DFT results

1. Bi4 Ni3 Pd1 Zr3 in Pm: SOGGA unit-cell volume 219.6 Å³, number of atoms in the cell 11, volume per atom 19.96 Å³
2. Li2Gd3Au7Sn2 in Pnnm: PBE+U unit-cell volume 595.3 Å³, number of formula units Z 2, volume per atom 21.26 Å³
3. O2 Se1 in C2/c: rev-vdW-DF2 (remark: doubtful: it relaxed to a cell whose proportions differ from the given one's by over 8%) unit-cell volume (Z = 4) 182.8 Å³
4. Ge1 O4 Sn1 in Pmmm: DFT-r2SCAN unit-cell volume 129.1 Å³, number of formula units Z 2
5. Be1 Mn6 Nb6 Si5 in P-62m: DFT-r2SCAN unit-cell volume (Z = 1) 258.1 Å³
6. Ag1 Se2 Sn2 Te1 in Cmc21: r2SCAN+rVV10 unit-cell volume 677.8 Å³, number of atoms in the cell 24
7. Cr3 Cs2 H12 K1 in R-3m: DFT-r2SCAN unit-cell volume (hexagonal axes) 724.1 Å³, number of atoms in the cell 54
8. Cr1 P1 Zr1 in Pnma: DFT-r2SCAN unit-cell volume (Z = 4) 184.6 Å³
9. LiAg2Sn in P4/mmm: MACE-MPA-0 (machine-learned potential) unit-cell volume (Z = 1) 75.23 Å³, volume per atom 18.81 Å³
10. FePdNi4 in C2/m: PET-OMat-S (machine-learned potential) unit-cell volume (Z = 2) 140.8 Å³
11. Sc2ZnGa in P4/mmm: PET-OMAD-S (machine-learned potential) unit-cell volume (4 atoms) 72.02 Å³, volume per atom 18.01 Å³
12. Mg4InNbO8 in F-43m: DFT (LDA) unit-cell volume 627.0 Å³, number of formula units Z 4, volume per atom 11.20 Å³
13. Ca1 O6 Se1 Sn1 in P312: DFT-HSE06 unit-cell volume 113.8 Å³, number of atoms in the cell 9
14. Co1 Fe1 in Cmmm: MEAM (force field) unit-cell volume 45.66 Å³, number of formula units Z 2
15. Al1 H6 K1 Li1 Na1 in F-43m: DFT-r2SCAN unit-cell volume 430.3 Å³, number of formula units Z 4
16. PdSb in F-43m: LAK unit-cell volume 229.1 Å³, number of atoms in the cell 8, volume per atom 28.64 Å³
17. O3 Sn1 Zn1 in C2/m: SevenNet-0 (machine-learned potential) unit-cell volume 254.9 Å³, number of atoms in the cell 20
18. Ba2 Fe1 O6 Sb1 in Fm-3m: DFT-HSE06 unit-cell volume (40 atoms) 528.4 Å³, volume per atom 13.21 Å³
19. MgCdZnO3 in P-3m1: DFT-r2SCAN unit-cell volume (12 atoms) 127.8 Å³
20. Hf1 N1 W2 in P4/nmm: PET-OMAD-S (machine-learned potential) unit-cell volume (Z = 2) 109.3 Å³
21. wurtzite MgTe: DFT-HSE06 unit-cell volume (Z = 2) 134.7 Å³
22. Ir5Ni3 in I-4m2: DFT-PBEsol unit-cell volume 205.3 Å³, number of formula units Z 2, volume per atom 12.83 Å³
23. Ru5 Si3 in Pbam: DFT-r2SCAN unit-cell volume 205.8 Å³, number of atoms in the cell 16
24. Au2 K2 S5 Se1 in C2: OFR2 unit-cell volume 515.8 Å³, number of atoms in the cell 20, volume per atom 25.79 Å³